Q: What does r²SCAN+U give for Ba₂Cu₃O₅ (Cmmm) (remark: with a line 83% as strong at 441 cm⁻¹)?
A: The position of the strongest IR band is 528 cm-1.